Calculated properties

HISS run on tetragonal intermetallic Pd2InGa (space group No. 123) finished: unit-cell volume = 63.33 Å³, number of formula units Z = 1
PBE+U run on orthorhombic lanthanum manganese oxide (space group No. 62) finished: unit-cell volume (20 atoms) = 256.4 Å³
PBEsol run on monoclinic GdSbO4 (space group No. 13) finished: unit-cell volume = 153.4 Å³, number of atoms in the cell = 12, volume per atom = 12.78 Å³
r2SCAN+rVV10 run on monoclinic C14H9IN4O2 (space group No. 4) finished: unit-cell volume (60 atoms) = 655.2 Å³
vdW-DF run on cubic magnesium zirconium nitride (MgZr3N) (space group No. 221) finished: unit-cell volume (Z = 1) = 95.67 Å³
HSE06 run on Pt5AgSe (space group P4/mmm) finished: unit-cell volume = 114.0 Å³, number of atoms in the cell = 7
PBE run on monoclinic Ge2BiSbTe5 (space group No. 8) finished: unit-cell volume = 595.0 Å³, number of formula units Z = 2, volume per atom = 33.05 Å³
r²SCAN run on Ga5AsSb4 (space group I-4m2) finished: unit-cell volume = 551.7 Å³, number of atoms in the cell = 20
r²SCAN run on rock-salt BaSe (space group Fm-3m) finished: unit-cell volume (8 atoms) = 297.1 Å³
r2SCAN+rVV10 run on CoCu8 (space group I4/mmm) finished: unit-cell volume (18 atoms) = 204.0 Å³, volume per atom = 11.33 Å³
PBEsol run on tetragonal calcium titanium niobium oxide (Ca2TiNbO6) (space group No. 123) finished: unit-cell volume (Z = 1) = 120.4 Å³, volume per atom = 12.04 Å³
PBEsol run on Pt2CuAl4 (space group C2/m) finished: unit-cell volume (Z = 2) = 201.1 Å³
r2SCANh run on monoclinic VIn7Cu8Se8S8 (space group No. 5) finished: unit-cell volume (64 atoms) = 1437 Å³
r²SCAN run on Ag2AuCl5 (space group P-1) finished: unit-cell volume = 408.5 Å³, number of formula units Z = 2, volume per atom = 25.53 Å³
LDA run on rock-salt baria (space group No. 225) finished: unit-cell volume (Z = 4) = 162.7 Å³
PBEsol run on cubic intermetallic TiV2Mo (space group No. 225) finished: unit-cell volume (Z = 4) = 227.6 Å³